Formula & Method & Result \\
\hline
Pb$_{2}$ZrTiO$_{6}$(100) [perovskite (110)]/BaSnO$_{3}$(110) interface, fit 2 & r²SCAN+rVV10 & shortest distance across 2.04 Å \\
Fe(110)/SiO$_{2}$(100) [P4$_{1}$2$_{1}$2] interface & r²SCAN+rVV10 & shortest distance across 2.02 Å \\
SrRuO$_{3}$(100)/P(010) interface & r²SCAN+rVV10 & shortest distance across 1.73 Å; interface dipole -1.24 eV \\
Au(100)/Sr$_{2}$TiO$_{4}$(001) interface & r²SCAN+rVV10 & shortest distance across 2.36 Å; interface dipole 2.23 eV \\
YbHg(100)/IrF$_{3}$(01-12) interface & r²SCAN+rVV10 & shortest distance across 2.22 Å; interface dipole -4.01 eV \\
P-6m2 WN(10-10) on P-4m2 InGaSb2(001) [zincblende (100)] & r²SCAN+rVV10 & shortest distance across 2.51 Å \\